First-principles data

ordered Cd0.2Zn0.8Te (P3m1) / HSE06 with spin–orbit coupling / Seebeck coefficient S (undoped, DOS scattering, 900 K): -794 μV/K
half-Heusler HoAuSn / r2SCAN with spin–orbit coupling (remark: The undoped crystal's own electrons and holes change the coefficient by 10 μV/K or more up to 10²⁰ per cm³ at 300 K, up to 10²⁰ at 600 K and up to 10²⁰ at 900 K, and the second set's often at heavier doping and lower temperature too. Those values, of which some even have their sign reversed, hang on the overlap, and on giving electrons and holes the same relaxation time. r2SCAN can close a real gap. In the DFT code and without spin-orbit coupling, HSE06 gives these bands a gap of 0.21 eV) / Seebeck coefficient S (undoped, DOS scattering, 300 K): 38 μV/K / Seebeck coefficient S (undoped, DOS scattering, 600 K): 28 μV/K / Seebeck coefficient S (undoped, DOS scattering, 900 K): 17 μV/K
Ga2SnTe (I-42d) / r2SCAN with spin–orbit coupling (remark: The undoped crystal's own electrons and holes change the coefficient by 10 μV/K or more up to 10¹⁹ per cm³ at 600 K and up to 10¹⁹ at 900 K, and the second set's often at heavier doping and lower temperature too. Those values, of which some even have their sign reversed, hang on the gap, and on giving electrons and holes the same relaxation time. r2SCAN usually makes a gap too narrow. HSE06 gives these bands a gap of 0.56 eV) / Seebeck coefficient S (undoped, DOS scattering, 300 K): -312 μV/K / Seebeck coefficient S (undoped, DOS scattering, 600 K): -147 μV/K / Seebeck coefficient S (undoped, DOS scattering, 900 K): -112 μV/K
CrP2 (C2/m) / r2SCAN with spin–orbit coupling (remark: The undoped crystal's own electrons and holes change the coefficient by 10 μV/K or more up to 10²¹ per cm³ at 300 K, up to 10²¹ at 600 K and up to 10²¹ at 900 K, and the second set's often at heavier doping and lower temperature too. Those values hang on the overlap, and on giving electrons and holes the same relaxation time. r2SCAN can close a real gap. HSE06 gives these bands no gap) / Seebeck coefficient S (undoped, DOS scattering, 300 K): 7 μV/K / Seebeck coefficient S (undoped, DOS scattering, 600 K): 6 μV/K / Seebeck coefficient S (undoped, DOS scattering, 900 K): 1 μV/K
ordered Hf0.25Zr0.75S2 (R-3m) / HSE06 with spin–orbit coupling / Seebeck coefficient S (undoped, DOS scattering, 900 K): -429 μV/K
Cu2SiS3 (Imm2) / HSE06 with spin–orbit coupling / Seebeck coefficient S (undoped, DOS scattering, 600 K): -624 μV/K / Seebeck coefficient S (undoped, DOS scattering, 900 K): -418 μV/K
ordered CdTe0.25Se0.75 (Pmm2) / r2SCAN with spin–orbit coupling (remark: The undoped crystal's own electrons and holes change the coefficient by 10 μV/K or more up to 10¹⁸ per cm³ at 900 K, and the second set's often at heavier doping and lower temperature too. Those values hang on the gap, and on giving electrons and holes the same relaxation time. r2SCAN usually makes a gap too narrow. HSE06 gives these bands a gap of 1.16 eV) / Seebeck coefficient S (undoped, DOS scattering, 600 K): -638 μV/K / Seebeck coefficient S (undoped, DOS scattering, 900 K): -421 μV/K
Ag2SnSe2S (Cmc21) / r2SCAN with spin–orbit coupling (remark: The undoped crystal's own electrons and holes change the coefficient by 10 μV/K or more up to 10¹⁸ per cm³ at 300 K, up to 10¹⁹ at 600 K and up to 10²⁰ at 900 K, and the second set's often at heavier doping and lower temperature too. Those values, of which some even have their sign reversed, hang on the gap, and on giving electrons and holes the same relaxation time. r2SCAN usually makes a gap too narrow. HSE06 gives these bands a gap of 0.80 eV) / Seebeck coefficient S (undoped, DOS scattering, 300 K): -362 μV/K / Seebeck coefficient S (undoped, DOS scattering, 600 K): -164 μV/K / Seebeck coefficient S (undoped, DOS scattering, 900 K): -107 μV/K
ZnSc2S4 thiospinel / r2SCAN with spin–orbit coupling (remark: The undoped crystal's own electrons and holes change the coefficient by 10 μV/K or more up to 10¹⁸ per cm³ at 900 K, and the second set's often at heavier doping and lower temperature too. Those values hang on the gap, and on giving electrons and holes the same relaxation time. r2SCAN usually makes a gap too narrow. HSE06 gives these bands a gap of 1.53 eV) / Seebeck coefficient S (undoped, DOS scattering, 600 K): -744 μV/K / Seebeck coefficient S (undoped, DOS scattering, 900 K): -506 μV/K
antiperovskite Sc3InC (Pm-3m) / HSE06 with spin–orbit coupling / Seebeck coefficient S (undoped, DOS scattering, 300 K): 27 μV/K / Seebeck coefficient S (undoped, DOS scattering, 600 K): 28 μV/K / Seebeck coefficient S (undoped, DOS scattering, 900 K): 22 μV/K
InP3 (indium triphosphide) (R-3m) / HSE06 with spin–orbit coupling / Seebeck coefficient S (undoped, DOS scattering, 300 K): -25 μV/K / Seebeck coefficient S (undoped, DOS scattering, 600 K): -55 μV/K / Seebeck coefficient S (undoped, DOS scattering, 900 K): -73 μV/K
CdGa4Sb4Se (R3m) / r2SCAN with spin–orbit coupling (remark: The undoped crystal's own electrons and holes change the coefficient by 10 μV/K or more up to 10¹⁸ per cm³ at 600 K and up to 10¹⁹ at 900 K, and the second set's often at heavier doping and lower temperature too. Those values, of which some even have their sign reversed, hang on the gap, and on giving electrons and holes the same relaxation time. r2SCAN usually makes a gap too narrow. HSE06 gives these bands a gap of 0.60 eV) / Seebeck coefficient S (undoped, DOS scattering, 300 K): -442 μV/K / Seebeck coefficient S (undoped, DOS scattering, 600 K): -221 μV/K / Seebeck coefficient S (undoped, DOS scattering, 900 K): -154 μV/K